Calculated properties

| Crystal | Space group | Theory | Result |
|---|---|---|---|
| SnAlSe | #129 | optPBE-vdW | unit cell volume 152.0 Å³; number of formula units Z 2; volume per atom 25.33 Å³ |
| SmCo9Si2 | #141 | r2SCAN meta-GGA | unit cell volume 593.3 Å³; number of atoms in the cell 48 |
| LiBa4CuC2O10 | #121 | PET-OMAD-S+D3(BJ) (machine-learned potential) | unit cell volume 484.1 Å³; number of atoms in the cell 36 |
| FeAl2Si2 | #12 | r2SCAN meta-GGA | unit cell volume 278.4 Å³; number of formula units Z 4; volume per atom 13.92 Å³ |
| calcium superoxide | #10 | r2SCAN+rVV10 | unit cell volume (Z = 1) 66.50 Å³; volume per atom 13.30 Å³ |
| Ta3B2Al | #12 | PET-MAD-S 1.6 (machine-learned potential) | unit cell volume (Z = 2) 167.6 Å³ |
| Li5Sn6 | #71 | r2SCAN+rVV10 | unit cell volume (22 atoms) 455.2 Å³; volume per atom 20.69 Å³ |
| CaPt3O6 | #71 | r2SCAN meta-GGA | unit cell volume 453.2 Å³; number of formula units Z 4 |
| Ge2Sb2Te5 | Cm | DFT-LDA | unit cell volume (18 atoms) 527.7 Å³ |
| Ti2Nb2N3 | I4/mmm | GGA-PBEsol | unit cell volume 155.7 Å³; number of atoms in the cell 14 |
| Lu5ScBi3Te3 | #8 | PET-OMAD-S (machine-learned potential) | unit cell volume (Z = 2) 665.8 Å³ |
| Na2CdSiS4 | I-42m | HSE06 hybrid DFT | unit cell volume 388.8 Å³; number of formula units Z 2; volume per atom 24.30 Å³ |
| MgLi2In | Fm-3m | GGA-PBEsol | unit cell volume 291.2 Å³; number of formula units Z 4 |
| InAsS | #11 | r2SCAN+rVV10 | unit cell volume 130.3 Å³; number of formula units Z 2 |
| ZrNbBSi | #160 | PET-OMat-S (machine-learned potential) | unit cell volume (hexagonal axes, Z = 3) 188.7 Å³ |
| Be2GeO4 | #148 | r2SCAN meta-GGA | unit cell volume (hexagonal axes, 126 atoms) 1188 Å³ |